Calculated properties

hybrid DFT (HSE06) gives Li2CdSnS4 [Pmn2_1] a HSE06 BTE lattice thermal conductivity κL in the best-conducting direction at room temperature of 8.15 W/m·K.

hybrid DFT (HSE06) predicts that trilithium arsenate [Pmn2_1] (temperature: 300) has a HSE06 BTE lattice thermal conductivity κL in the best-conducting direction at room temperature of 16.85 W/m·K, an isotropic average of κl at room temperature in the absence of isotopic disorder (HSE06 Boltzmann transport calculation) of 13.96 W/m·K, a fraction of the scattering of heat-carrying phonons arising from four-phonon (4ph) processes in an HSE06 Boltzmann transport calculation at room temperature of 4.8 %, a thermal-conductivity-weighted median phonon mean free path at room temperature from HSE06 BTE calculations of 42.0 nm, a κL along a at room temperature (HSE06, BTE) of 13.68 W/m·K and a lattice thermal conductivity along the b axis at room temperature from the Boltzmann transport equation with HSE06 of 10.90 W/m·K.